DFT results

compound; method; volume of the conventional unit cell (Z = 8) [Å³]; volume per atom [Å³]
cubic Cr3B7O13Br; r2SCAN+U; 1789; 9.320